{"compound": "Li(NH3)B3H8", "space_group": "Cc", "method": "r2SCAN+rVV10", "mean Bader charge (Li) [e]": 0.89, "mean Bader charge (B) [e]": 1.40, "mean Bader charge (N) [e]": -1.20, "mean Bader charge (H) [e]": -0.35}
{"compound": "Cu6ZnGa2", "space_group": "C2/m", "method": "DFT-r2SCAN", "mean Bader charge (Cu) [e]": -0.10, "mean Bader charge (Zn) [e]": 0.20, "mean Bader charge (Ga) [e]": 0.20}